{"formula": "triclinic C10H12O3N2", "sg": "P1, No. 1", "xc": "r²SCAN+rVV10", "elastic constant C44 [GPa]": 7.9, "elastic constant C55 [GPa]": 5.3, "elastic constant C66 [GPa]": 11.0, "elastic constant C14 [GPa]": 1.6, "elastic constant C15 [GPa]": -1.6, "elastic constant C16 [GPa]": 6.5}
{"formula": "SrNi2", "sg": "C2/m", "xc": "DFT (r2SCAN)", "average Sr Bader charge [e]": 1.26, "average Ni Bader charge [e]": -0.63}